compound, symmetry, method, result
ScSbSe3, R3m, optB86b-vdW, interlayer sliding barrier 2.82 meV/Å^2; sliding energy barrier (higher value if there are two interlayer gaps) 2.82 meV/Å^2
MgAl2Te4, R-3m, r2SCAN+rVV10, interlayer sliding barrier 1.41 meV/Å^2; sliding energy barrier (higher value if there are two interlayer gaps) 1.41 meV/Å^2
molybdenum(IV) telluride (MoTe2), R32, r2SCAN+D4, interlayer sliding barrier 0.14 meV/Å^2; sliding energy barrier (higher value if there are two interlayer gaps) 0.14 meV/Å^2
YInSe3, Cmc2_1, r2SCAN+rVV10, interlayer sliding barrier 3.14 meV/Å^2
Ta2PdSe4S2, C2/m, r2SCAN+rVV10, interlayer sliding barrier 4.69 meV/Å^2; sliding energy barrier (higher value if there are two interlayer gaps) 4.69 meV/Å^2
CuAl3Si2O9, Cm, rev-vdW-DF2, interlayer sliding barrier 1.32 meV/Å^2; sliding energy barrier (higher value if there are two interlayer gaps) 1.32 meV/Å^2
AlGePo, R-3m, r2SCAN+D4, interlayer sliding barrier 1.17 meV/Å^2; sliding energy barrier (higher value if there are two interlayer gaps) 1.17 meV/Å^2
LiVP2Se6, C2, r2SCAN+rVV10, interlayer sliding barrier 1.30 meV/Å^2; sliding energy barrier (higher value if there are two interlayer gaps) 1.30 meV/Å^2
hafnium triselenide (HfSe3), Pbcn, rev-vdW-DF2, interlayer sliding barrier 0.19 meV/Å^2; sliding energy barrier (higher value if there are two interlayer gaps) 0.19 meV/Å^2
ZrTaS4, Pmc2_1, rev-vdW-DF2, interlayer sliding barrier 1.16 meV/Å^2; sliding energy barrier (higher value if there are two interlayer gaps) 1.16 meV/Å^2
CaAuAlF10, P3, r2SCAN+rVV10, interlayer sliding barrier 0.97 meV/Å^2; sliding energy barrier (higher value if there are two interlayer gaps) 0.97 meV/Å^2
GeSiTe3, P-31m, r2SCAN+D4, interlayer sliding barrier 1.29 meV/Å^2; sliding energy barrier (higher value if there are two interlayer gaps) 1.29 meV/Å^2
α-germanium(II) selenide, -, r2SCAN+D4, interlayer sliding barrier 5.80 meV/Å^2